DFT results

At the MACE-MPA-0 (machine-learned potential) level, cubic Cl6 Rb2 Re1 (Fm-3m, No. 225) shows a volume of the conventional unit cell (Z = 4) of 1097 Å³.

According to DFT (PBEsol), monoclinic K1 O2 Rb1 Tl2 (Cm, No. 8) has a cell volume V of 289.5 Å³ and a number of formula units Z of 2.

At the r²SCAN+rVV10 level, AuSn2P (R-3m) shows a unit cell volume (hexagonal axes) of 261.6 Å³ and a number of atoms in the cell of 12.

At the MACE-MPA-0 (machine-learned potential) level, α′-CoFe shows a conventional cell volume (Z = 1) of 23.31 Å³.

At the r²SCAN+SOC level, Ta5As2P3 (P-6m2) shows a unit cell volume of 163.8 Å³, a number of formula units Z of 1 and a volume per atom of 16.38 Å³.

According to SevenNet-0 (machine-learned potential), Sr2ZrNbO6 (P4/mmm) has a unit-cell volume of 142.6 Å³ and a number of formula units Z of 1.

According to SevenNet-l3i5 (machine-learned potential), orthorhombic Mo3 O8 Pb1 (Immm, No. 71) has a conventional cell volume (24 atoms) of 314.5 Å³.

According to DFT (r2SCAN), tetragonal Pt4 S3 Se1 (P-4m2, No. 115) has a unit cell volume of 155.0 Å³, a number of formula units Z of 1 and a volume per atom of 19.37 Å³.

At the PET-MAD-S 1.6 (machine-learned potential) level, VNbWC3 (I4mm) shows a unit cell volume (12 atoms) of 123.5 Å³.

According to r²SCAN+U, orthorhombic Cr1 Mo2 O8 Tl1 (Pnma, No. 62) has a unit cell volume (48 atoms) of 745.0 Å³.

At the HSE06+D3(BJ) level, In4SSe3Te2 (R3m) shows a volume of the conventional unit cell (hexagonal axes) of 758.1 Å³ and a number of formula units Z of 3.

At the DFT (r2SCAN) level, K3AcPu2O9 (P3m1) shows a volume of the conventional unit cell of 254.8 Å³ and a number of atoms in the cell of 15.

According to DFT (LDA), In4GaSb5 (Imm2) has a cell volume of 650.1 Å³ and a number of formula units Z of 2.

At the r²SCAN+U level, monoclinic As1 C1 Mn1 Na1 O7 (P21, No. 4) shows a unit-cell volume (22 atoms) of 301.4 Å³.

At the r²SCAN+rVV10 level, orthorhombic Hg1 In1 P1 Se1 (Pmn21, No. 31) shows a conventional cell volume of 215.4 Å³ and a number of atoms in the cell of 8.

According to DFT (r2SCAN), tetragonal Co5 Ga4 Nb4 Ni2 (I-42m, No. 121) has a cell volume of 407.4 Å³ and a number of atoms in the cell of 30.

According to DFT (r2SCAN), hexagonal O3 Pt1 Sr1 (P63mc, No. 186) has a unit-cell volume (10 atoms) of 145.1 Å³.

According to DFT (r2SCAN), monoclinic Mg1 O6 Ru1 Y2 (P21/m, No. 11) has a unit-cell volume (Z = 2) of 241.8 Å³.

According to DFT (r2SCAN), trigonal Re3 Ru1 Ti5 (P3m1, No. 156) has a cell volume V (9 atoms) of 136.3 Å³ and a volume per atom of 15.14 Å³.

At the DFT (r2SCAN) level, rhombohedral C2 Hf1 Nb2 (R-3m, No. 166) shows a unit cell volume (hexagonal axes) of 201.8 Å³ and a number of atoms in the cell of 15.

At the PET-MAD-S 1.6 (machine-learned potential) level, tetragonal In1 Ru1 Sc1 Zr1 (P4mm, No. 99) shows a volume of the conventional unit cell (4 atoms) of 79.63 Å³.

According to DFT (PBEsol), W (Im-3m) has a volume of the conventional unit cell (2 atoms) of 31.34 Å³.

According to DFT (PBEsol), Sc4BN5 (C2/m) has a volume of the unit cell (Z = 2) of 204.5 Å³.

At the DFT (r2SCAN) level, rock salt CaS shows a unit cell volume of 185.7 Å³, a number of atoms in the cell of 8 and a volume per atom of 23.22 Å³.

According to r²SCAN+rVV10, triclinic O4 S1 Si1 (P1, No. 1) has a volume of the conventional unit cell (Z = 9) of 728.5 Å³.

According to vdW-DF2, delta-TaN (Fm-3m) has a volume of the unit cell (8 atoms) of 91.84 Å³.

According to DFT (r2SCAN), monoclinic Se8 Tl1 V5 (Cm, No. 8) has a volume of the unit cell (28 atoms) of 596.1 Å³.

At the DFT (r2SCAN) level, Ti3MoSi4 (Pmmm) shows a cell volume V (Z = 1) of 115.2 Å³ and a volume per atom of 14.41 Å³.

According to hybrid DFT (HSE06), cubic As1 Au1 Ca2 (Fm-3m, No. 225) has a unit cell volume of 383.7 Å³ and a number of atoms in the cell of 16.

According to PBE0, awaruite (FeNi3) has a volume of the conventional unit cell of 45.00 Å³ and a number of formula units Z of 1.

According to DFT (PBEsol), cubic Na1 Sb1 (Fd-3m, No. 227) has a unit cell volume of 438.1 Å³, a number of formula units Z of 8 and a volume per atom of 27.38 Å³.

At the DFT (r2SCAN) level, rhombohedral B12 Ta3 W2 (R-3m, No. 166) shows a volume of the unit cell (hexagonal axes) of 470.2 Å³ and a number of formula units Z of 3.